Computed values

orthorhombic Ta3Pd (space group Cmmm) / PET-OMAD-S (machine-learned potential) / cell volume (Z = 2): 134.4 Å³
trigonal ordered GaSb0.875P0.125 (space group P3m1) / vdW-DF2 / volume of the unit cell (16 atoms): 515.9 Å³
KAg3Cd(CN)6 (space group C2) / r2SCAN meta-GGA / cell volume: 687.8 Å³ / number of formula units Z: 2
orthorhombic BaSi2O2N2 (space group Pbcn) / r2SCAN meta-GGA / unit cell volume (Z = 4): 371.6 Å³
tetragonal DyFeSi (space group P4/nmm) / PBEsol+U (remark: doubtful: the run may have ended in a false, metastable or unconverged electronic or spin state) / unit cell volume (6 atoms): 106.7 Å³ / volume per atom: 17.78 Å³
monoclinic Mg2Au3Ag2Hg2 (space group Cm) / DFT (PBEsol) / volume of the unit cell: 320.0 Å³ / number of formula units Z: 2 / volume per atom: 17.78 Å³
tetragonal BeHf2O4 (space group I4/mmm) / DFT (PBEsol) / unit cell volume: 130.5 Å³ / number of formula units Z: 2
monoclinic Ta3Si5Ge (space group C2) / PET-MAD-S 1.6 (machine-learned potential) / volume of the conventional unit cell: 261.3 Å³ / number of formula units Z: 2
rhombohedral Bi2O3 (space group R-3c) / optPBE-vdW / unit cell volume (hexagonal axes, Z = 6): 502.6 Å³
monoclinic InGa3As2Sb2 (space group Pm) / CHGNet 0.3.0+D3(BJ) (machine-learned potential) / conventional cell volume: 214.2 Å³ / number of formula units Z: 1
tetragonal LaVS4 (space group I41/a) / HSE06 hybrid DFT / unit cell volume: 565.1 Å³ / number of atoms in the cell: 24
mu-Nb6Co7 / HSE06 hybrid DFT / unit-cell volume (hexagonal axes, Z = 3): 560.4 Å³
BaSr3Si6 (space group Amm2) / DFT (PBEsol) / unit-cell volume: 490.7 Å³ / number of atoms in the cell: 20 / volume per atom: 24.54 Å³
tetragonal Na2HgF5 (space group P4/mmm) / PET-MAD-S 1.6 (machine-learned potential) / volume of the unit cell: 142.7 Å³ / number of formula units Z: 1
MgPb5ZnTe7 (space group R3m) / r2SCAN+rVV10 / volume of the unit cell (hexagonal axes): 1687 Å³ / number of formula units Z: 3
hexagonal Y3Au5 (space group P-62m) / r2SCAN meta-GGA / volume of the unit cell (Z = 1): 176.7 Å³
rhombohedral TaMo2CrO6 (space group R3) / DFT (PBEsol) (remark: doubtful) / cell volume V (hexagonal axes): 307.5 Å³ / number of atoms in the cell: 30 / volume per atom: 10.25 Å³
rhombohedral Li3Sn3S8 (space group R-3m) / r2SCAN+rVV10 / volume of the conventional unit cell (hexagonal axes, 42 atoms): 873.6 Å³ / volume per atom: 20.80 Å³
Mg2IrZnO6 (space group R3) / DFT (PBEsol) / conventional cell volume (hexagonal axes): 313.6 Å³ / number of atoms in the cell: 30
NaCdIn (space group P-6m2) / r2SCAN meta-GGA / conventional cell volume: 74.58 Å³ / number of atoms in the cell: 3
monoclinic RbAm(CO3)2 (space group C2/c) / r2SCAN meta-GGA / unit-cell volume (Z = 4): 573.2 Å³ / volume per atom: 14.33 Å³
parawollastonite (CaSiO3) / r2SCAN meta-GGA / unit-cell volume (60 atoms): 795.0 Å³
hexagonal Zr5Pt3 (space group P63/mcm) / r2SCAN meta-GGA / unit cell volume (Z = 2): 318.4 Å³
tetragonal Mg2Pt (space group I4/mcm) / r2SCAN meta-GGA / unit-cell volume (Z = 4): 224.6 Å³
monoclinic Y3Co2Sn3 (space group C2/m) / r2SCAN meta-GGA / unit cell volume: 356.2 Å³ / number of formula units Z: 2
hexagonal ZrHf2B6 (space group P6/mmm) / PET-OMAD-S (machine-learned potential) / unit-cell volume: 88.81 Å³ / number of formula units Z: 1
cubic Pt3Cd (space group Pm-3m) / PET-MAD-S 1.6 (machine-learned potential) / cell volume V (Z = 1): 64.42 Å³
trigonal Fe2AgGe (space group P-3) / r2SCAN meta-GGA / unit cell volume: 1042 Å³ / number of formula units Z: 18
rhombohedral ordered Hg0.5Zn0.5S (space group R3m) / DFT (PBE) / unit-cell volume (hexagonal axes, 12 atoms): 280.7 Å³
Au2CdZn (space group P4/mmm) / MACE-MPA-0 (machine-learned potential) / cell volume: 71.09 Å³ / number of formula units Z: 1
In2GaN3 (space group I4/mmm) / DFT (PBEsol) / unit-cell volume (12 atoms): 139.0 Å³
tetragonal Pd3CuAl4 (space group P4/mmm) / r2SCAN meta-GGA / unit cell volume (Z = 1): 111.1 Å³